Computed values

trigonal Y-Rh-In compound YRh3In2 (#164) by r2SCAN → net magnetic moment 0.00 μB per formula unit
Fe3Zn (R-3m) by r2SCAN (remark: another spin order may be lower) → net magnetic moment 7.76 μB per formula unit
cubic Pt-Co-Al compound PtCo3Al4 (#229) by WC (remark: another spin order may be lower) → net magnetic moment 1.33 μB per formula unit
C10H10FeN4O10 (P-1) by optB88-vdW → net magnetic moment 2.00 μB per formula unit
hexagonal chromium aluminum boride CrAl4B10 (#191) by PBE (remark: another spin order may be lower) → net magnetic moment 1.86 μB per formula unit
monoclinic Na2LaSbSe4 (#10) by r2SCAN+rVV10 → net magnetic moment 0.00 μB per formula unit
tetragonal calcium cadmium cobalt fluoride CaCdCo6F16 (#97) by r2SCAN+U → net magnetic moment 6.0 μB per formula unit
orthorhombic BiSeBr (#62) by r2SCAN+D4 → net magnetic moment 0.00 μB per formula unit
GeOF2 (Cmcm) by r2SCAN+rVV10 → net magnetic moment 0.00 μB per formula unit
monoclinic CoGeMo2Se6 (#14) by r2SCAN+rVV10 → net magnetic moment 0.00 μB per formula unit
Zn2TiMoN4 (P63mc) by r2SCAN → net magnetic moment 0.00 μB per formula unit
orthorhombic cesium gold thallium germanide Cs2AuTlGe4 (#59) by r2SCAN+rVV10 → net magnetic moment 0.00 μB per formula unit
trigonal TiCr2CN2 (#156) by PBEsol → net magnetic moment 0.27 μB per formula unit
tetragonal silver indium gallium selenide Ag2InGaSe4 (#82) by r2SCAN+rVV10 → net magnetic moment 0.00 μB per formula unit
tetragonal francium radium americium oxide Fr2RaAm2O7 (#139) by r2SCAN → net magnetic moment 0.00 μB per formula unit
W2C (Pbcn) by r2SCAN → net magnetic moment 0.00 μB per formula unit
monoclinic silver lead oxide Ag2PbO2 (#15) by r2SCAN → net magnetic moment 0.00 μB per formula unit
tetragonal sodium uranium oxide Na3UO4 (#139) by r2SCAN+SOC (remark: other calculations of this phase find no net moment) → net magnetic moment 0.96 μB per formula unit
cubic magnesium palladium antimonide Mg3Pd4Sb (#229) by r2SCAN → net magnetic moment 0.00 μB per formula unit
CrAlSe3 (Cmc21) by rVV10 → net magnetic moment 3.0 μB per formula unit
cubic Gd-Ag-In compound GdAg2In (#225) by PBEsol (remark: other calculations of this phase find no net moment) → net magnetic moment 7.11 μB per formula unit
monoclinic sodium manganese chromium telluride Na2MnCrTe4 (#10) by r2SCAN+rVV10 → net magnetic moment 7.00 μB per formula unit
tetragonal Zr-Nb-Zn compound Zr4NbZn5 (#123) by r2SCAN → net magnetic moment 0.00 μB per formula unit
rhombohedral Cd4Ta3SbO14 (#166) by HSE06 → net magnetic moment 0.00 μB per formula unit
tetragonal CaSO4 (#82) by HSE06 → net magnetic moment 0.00 μB per formula unit
tetragonal sodium lanthanum indium selenide NaLa3In2Se8 (#122) by r2SCAN → net magnetic moment 0.00 μB per formula unit
Cu5InTe4 (P-1) by r2SCAN+rVV10 → net magnetic moment 0.00 μB per formula unit
kappa-phase Hf9W4Ni by PBE → net magnetic moment 0.00 μB per formula unit
rhombohedral vanadium manganese oxide VMnO3 (#155) by RPBE (remark: another spin order may be lower) → net magnetic moment 6.0 μB per formula unit
cubic V-Mo compound VMo (#221) by r2SCAN → net magnetic moment 0.00 μB per formula unit
trigonal Co-Fe compound Co3Fe (#164) by PBE (remark: another spin order may be lower) → net magnetic moment 7.29 μB per formula unit
MgCd3S4 (Cmcm) by r2SCAN+rVV10 → net magnetic moment 0.00 μB per formula unit